Simulation summary

Crystal & Space group & System & Theory & Result \\
\hline
MgMoTeO6 & P21212 & - & r2SCAN+rVV10 and r2SCAN & electron Fröhlich parameter α$_e$ 3.58; binding energy of the electron polaron 243 meV; e⁻ polaron eff. mass 4.9 m_0; hole polaron coupling constant (Froehlich alpha) 6.27; mean longitudinal optical phonon energy 65 meV \\
Yb$_5$Ge$_4$ & No. 62 & - & r²SCAN & Yb 5d partial density of states at the Fermi level per eV per Yb atom 0.19; Yb 4f partial density of states at the Fermi level per eV per Yb atom 3.65; Ge 4s partial density of states at the Fermi level per eV per Ge atom 0.004; Ge 4p partial density of states at the Fermi level per eV per Ge atom 0.20 \\
α-Ta5Si3 & I4/mcm & - & r²SCAN & free-carrier plasma energy without interband screening 4.01 eV; lowest unscreened intraband plasma energy over electric-field directions 3.95 eV; position of the lowest plasmon resonance 21.42 eV; solar absorptance α$_s$ (opaque) 43 %; daylight transmittance of a 10 nm film 24 %; bandwidth of hyperbolic dispersion 0.00 eV \\
Ni$_2$AgCu$_5$ & No. 12 & +2% uniaxial strain along [001] & HSE & density of electronic states g(E) within roughly 0.2 eV on either side of the Fermi level 0.247 states/eV per atom; DOS spin polarization near E$_F$ -13.53 %; largest atomic spin magnetic moment 0.877 μ_B \\
Sc$_3$HfC$_2$Sb$_2$ & No. 156 & $\mathrm{Lu_{Sc}}$ (site 2 of 3), 1 in 12 & LDA & density of electronic states g(E) within roughly 0.4 eV on either side of the Fermi level 0.448 states/eV per atom \\
Y$_2$NiAu$_3$Al$_4$ & No. 115 & - & r²SCAN & CIELAB lightness L* 75; CIE 1976 a* coordinate 5; b* 2; C*$_{ab}$ 6 \\
KLaTeO$_5$(210) & No. 62 & - & r²SCAN & specific surface energy 0.6 J/m² \\
AgAuSn$_4$ & No. 119 & - & r²SCAN & reflectance at 450 nm 84 %; reflectance at 550 nm 85 %; reflectance at 633 nm 85 %; reflectance at 650 nm 85 % \\
V$_4$CrCo$_3$ & No. 123 & +1% biaxial strain in the (001) plane & PBEsol+DMFT & largest persistent d-electron local moment in the paramagnet 0.776 μ_B; maximum instantaneous local moment of a d shell 1.959 μ_B; mass enhancement m*/m 1.893 \\
Na$_3$RhF$_6$ & No. 225 & - & r2SCAN+rVV10 & mass per unit volume 3.51 g cm⁻³; E$_{hull}$ (compound itself excluded from the hull) 113 meV atom⁻¹; cohesive energy 3.94 eV/atom \\
SrMg3I8 & R-3m & - & r2SCAN+rVV10 & per-atom electron population of the occupied I(5p) states 5.7; centre of gravity of the occupied I 5p states with respect to the top of the valence band -1.41 eV \\
C$_4$H$_{10}$Se & No. 1 & on the lattice of C4H10S & HSE06+D3(BJ) & theoretical bandgap energy 4.4 eV \\